Calculated properties

1. Mn2GaCr3Se8 (R-3m): DFT (r2SCAN) Pugh's ductility index (B/G) 2.41, speed of sound (longitudinal) 4.61 km/s, transverse elastic wave velocity v_t 2.38 km/s, average speed of sound 2.67 km/s, Debye temperature (Θ_D) 284 K, minimum lattice contribution to the thermal conductivity 0.67 W/m·K
2. hexagonal NbSe2(0001) on an orthorhombic Bi2TeO6(110) substrate: r²SCAN+rVV10 minimum atom–atom distance between film and substrate 2.84 Å, interfacial dipole energy -0.45 eV
3. WSrBa2O6 (No. 225), on the lattice of Ba2CaWO6: hybrid DFT (HSE06) lowest Γ-point phonon frequency excluding acoustic modes (imaginary reported as negative) -159.3 cm^-1
4. Cr3Ca3N5 (No. 2): DFT (r2SCAN) stiffness coefficient c45 3.6 GPa, stiffness coefficient c46 -15.1 GPa, stiffness coefficient c56 -8.8 GPa
5. α-NaAlO2 (R-3m): DFT (r2SCAN) K_0 150 GPa
6. ordered FeAs0.5P1.5 (No. 6): DFT (r2SCAN) refractive index for polarisation parallel to the b-axis 4.206, index of refraction for a-polarized light 4.385, n_c 4.597
7. MoNaCs2Br6 (No. 225): r²SCAN+U+rVV10 Br NQR frequency ν_NQR (highest line) 91.1 MHz
8. C6H4B2Cl6N2Se (No. 15): r²SCAN+rVV10 mean Bader atomic volume of carbon 10.5 Å³, mean Bader atomic volume of hydrogen 6.0 Å³, mean Bader atomic volume of boron 2.2 Å³, mean Bader atomic volume of nitrogen 11.9 Å³, mean Bader atomic volume of selenium 21.2 Å³, mean Bader atomic volume of chlorine 30.9 Å³
9. GeN2I2 (No. 12): r²SCAN+rVV10 average Bader charge of Ge 0.75 e, average Bader charge of N -0.01 e, average Bader charge of I -0.36 e
10. ZnCu2Cl4 (No. 111), on the lattice of Cu2ZnBr4: hybrid DFT (HSE06) calculated lowest direct band-gap energy E_dir 2.963 eV
11. β-zinc diphosphide, N-for-P substitution (N_P), site 4e at 0.08 0.74 0.89, in the growth that favours it most: r²SCAN with HSE06 band edges E_form at the VBM (q = +2) 2.13 eV, E_form at the VBM (q = +1) 1.42 eV, E_form at the VBM (q = 0) 1.33 eV, E_form at the VBM (q = -1) 3.28 eV, E_form at the VBM (q = -2) 4.79 eV
12. BiTaO4 (Pnna), Bi vacancy: r²SCAN with HSE06 band edges zero-phonon line for electron capture in charge state +1 3.13 eV, reorganisation energy λ for electron capture by a centre of charge +1 1.68 eV, mean phonon energy ħω for electron capture at q = +1 89 meV, classical electron capture barrier for charge state +1 0.32 eV, free-to-bound emission peak (radiative electron capture, initial q = +1) 1.46 eV, spectral width of the emission at T = 300 K (e⁻ capture, initial q = +1) 0.94 eV
13. Sn2Si3C4Ge (No. 156), +1% uniaxial strain along [11-20]: DFT (r2SCAN) lowest Γ-point phonon frequency excluding acoustic modes (imaginary reported as negative) 73.01 cm^-1
14. BiKCs2F6 (No. 225), hole transport: HSE06 with spin–orbit coupling thermopower S with 1e+18 carriers/cm³ at 600 K 776 μV/K, thermopower S with 1e+19 carriers/cm³ at 600 K 578 μV/K, thermopower S with 1e+20 carriers/cm³ at 600 K 379 μV/K, thermopower S with 1e+21 carriers/cm³ at 600 K 178 μV/K
15. Ra2PuSnO6 (Fm-3m): r²SCAN+U size of the spin moment per plutonium atom with spin-orbit interaction included 3.37 μB, net spin moment μ_S from a spin-orbit calculation 3.84 μB per formula unit
16. Ga6Co5Fe (No. 12), Cd-for-Ga substitution (Cd_Ga) (next to 6 Co and 2 Fe), 1 in 12: DFT-PBEsol density of electronic states g(E) within roughly 0.4 eV on either side of the Fermi level 0.585 states/eV per atom